trigonal Li3FrS2 in P-3m1, (10-10) biaxial strain, ε_∥ = +2%, ε_⊥ = 0 by r²SCAN (remark: without LO-TO splitting) → highest zone-center phonon frequency 656 cm-1
rhombohedral TiAg3F7 in R3m, +1% [11-20] uniaxial strain by GGA-PBEsol (remark: without LO-TO splitting) → highest zone-center phonon frequency 538 cm-1